Calculated properties

compound  theory  remark  unrelaxed work of adhesion [J m-2]  vertical distance between the monolayer and the surface [Å]  work function Φ of the contact [eV]  vacuum level with the sheet relative to that without it [eV]
HfSiS contact to 1L PdSe2  r2SCAN+rVV10  -  0.282  3.09  4.77  -0.0116
Hf(0001) contact to 1L InSe  r2SCAN+rVV10  the sheet didn't stay whole  4.758  1.989  4.564  0.394
W(100) contact to 1L PbI2  r2SCAN+rVV10  the sheet didn't stay whole  2.794  2.413  4.212  0.353